DFT results

With r2SCAN with HSE06 band edges, we obtain for substitutional Sr on the Ag site in BaAg2PdF6 (C2/m, monoclinic) (remark: further charges may be stable) a zero phonon line (hole capture at charge 0) of 1.75 eV and a classical barrier to nonradiative capture (hole capture at charge 0) of 0.03 eV.
Calculations on substitutional F on the Se site in W2MoSe2S4 (P-6m2, hexagonal) with r2SCAN+rVV10 with HSE06 band edges (remark: further charges may be stable) yield a zero phonon line (hole capture at charge 0) of 1.05 eV, a relaxation energy (hole capture at charge 0) of 0.33 eV, a mean phonon energy (hole capture at charge 0) of 25 meV, a lower bound on the Huang Rhys factor (hole capture at charge 0) of 13.3, a classical barrier to nonradiative capture (hole capture at charge 0) of 0.38 eV and an emission peak if radiative (hole capture at charge 0) of 0.71 eV.
With r2SCAN with HSE06 band edges, we obtain for a Sc self-interstitial in scandium orthoniobate (Pnc2, orthorhombic) (remark: further charges may be stable) a zero phonon line (hole capture at charge +2) of 3.81 eV, a relaxation energy (hole capture at charge +2) of 0.40 eV, a mean phonon energy (hole capture at charge +2) of 85 meV, a lower bound on the Huang Rhys factor (hole capture at charge +2) of 4.7, a classical barrier to nonradiative capture (hole capture at charge +2) of 7.20 eV and an emission peak if radiative (hole capture at charge +2) of 3.41 eV.
With r2SCAN with HSE06 band edges, we obtain for an Al self-interstitial in T2-MgAl2C2 (remark: further charges may be stable) a zero phonon line (hole capture at charge +2) of 1.28 eV, a relaxation energy (hole capture at charge +2) of 0.72 eV, a mean phonon energy (hole capture at charge +2) of 49 meV, a classical barrier to nonradiative capture (hole capture at charge +2) of 0.11 eV, an emission peak if radiative (hole capture at charge +2) of 0.56 eV and an emission width at 300 K (hole capture at charge +2) of 0.52 eV.
Calculations on a N-on-Ga antisite defect in ordered Ga0.125Al0.875N (Cm, monoclinic) with DD-RSH-CAM yield a zero phonon line (electron capture at charge +1) of 3.13 eV, a relaxation energy (electron capture at charge +1) of 0.91 eV, a mean phonon energy (electron capture at charge +1) of 66 meV, a lower bound on the Huang Rhys factor (electron capture at charge +1) of 13.8, a classical barrier to nonradiative capture (electron capture at charge +1) of 1.37 eV and an emission peak if radiative (electron capture at charge +1) of 2.23 eV.
Calculations on substitutional Ni on the Al site in BaAl2Te4 (P4/nbm, tetragonal) (on the 2c site with fractional coordinates (0.75, 0.25, 0)) with r2SCAN+rVV10 with HSE06 band edges yield a zero phonon line (electron capture at charge 0) of 1.20 eV, a relaxation energy (electron capture at charge 0) of 0.34 eV, a mean phonon energy (electron capture at charge 0) of 15 meV, a lower bound on the Huang Rhys factor (electron capture at charge 0) of 23.2, a classical barrier to nonradiative capture (electron capture at charge 0) of 0.55 eV and an emission peak if radiative (electron capture at charge 0) of 0.86 eV.
With r2SCAN with HSE06 band edges, we obtain for a Zn-site vacancy in SrZn2(AsO4)2 (P21/c, monoclinic) (Wyckoff position 4e at (0.43, 0.07, 0.72)) (remark: further charges may be stable) a zero phonon line (electron capture at charge -1) of 2.40 eV, a relaxation energy (electron capture at charge -1) of 1.32 eV, a mean phonon energy (electron capture at charge -1) of 64 meV, a lower bound on the Huang Rhys factor (electron capture at charge -1) of 20.4, a classical barrier to nonradiative capture (electron capture at charge -1) of 0.23 eV and an emission peak if radiative (electron capture at charge -1) of 1.09 eV.
With r2SCAN with HSE06 band edges, we obtain for substitutional Ga on the Ge site in K2Ge(IO3)6 (R-3, rhombohedral) a zero phonon line (electron capture at charge 0) of 3.65 eV, a relaxation energy (electron capture at charge 0) of 1.53 eV, a mean phonon energy (electron capture at charge 0) of 46 meV, a lower bound on the Huang Rhys factor (electron capture at charge 0) of 33.4, a classical barrier to nonradiative capture (electron capture at charge 0) of 0.74 eV and an emission peak if radiative (electron capture at charge 0) of 2.12 eV.
Calculations on substitutional O on the P site in ordered MgSiAs0.5P1.5 (C2, monoclinic) (crystallographic site 2b, atomic coordinates (0, 0.72, 0.5)) with r2SCAN with HSE06 band edges yield a zero phonon line (hole capture at charge 0) of 1.12 eV, a relaxation energy (hole capture at charge 0) of 0.45 eV, a mean phonon energy (hole capture at charge 0) of 31 meV, a lower bound on the Huang Rhys factor (hole capture at charge 0) of 14.5, a classical barrier to nonradiative capture (hole capture at charge 0) of 0.25 eV and an emission peak if radiative (hole capture at charge 0) of 0.67 eV.
With hybrid DFT (HSE06), we obtain for substitutional F on the O site in wolframite-type scandium orthotantalate (at (x, y, z) = (0.24, 0.12, 0.59), Wyckoff 4g) a zero phonon line (hole capture at charge 0) of 4.96 eV, a relaxation energy (hole capture at charge 0) of 1.06 eV, a mean phonon energy (hole capture at charge 0) of 82 meV, a lower bound on the Huang Rhys factor (hole capture at charge 0) of 12.9, a classical barrier to nonradiative capture (hole capture at charge 0) of 3.59 eV and an emission peak if radiative (hole capture at charge 0) of 3.90 eV.
With r2SCAN with HSE06 band edges, we obtain for a Rb-site vacancy in beta-RbSmMo2O8 (remark: further charges may be stable) a zero phonon line (electron capture at charge 0) of 3.85 eV, a relaxation energy (electron capture at charge 0) of 1.39 eV, a mean phonon energy (electron capture at charge 0) of 56 meV, a classical barrier to nonradiative capture (electron capture at charge 0) of 1.09 eV, an emission peak if radiative (electron capture at charge 0) of 2.46 eV and an emission width at 300 K (electron capture at charge 0) of 0.74 eV.
With r2SCAN with HSE06 band edges, we obtain for substitutional N on the O site in scheelite-type lanthanum orthoarsenate a zero phonon line (electron capture at charge 0) of 3.50 eV, a relaxation energy (electron capture at charge 0) of 1.29 eV, a mean phonon energy (electron capture at charge 0) of 54 meV, a lower bound on the Huang Rhys factor (electron capture at charge 0) of 23.7, a classical barrier to nonradiative capture (electron capture at charge 0) of 0.96 eV and an emission peak if radiative (electron capture at charge 0) of 2.22 eV.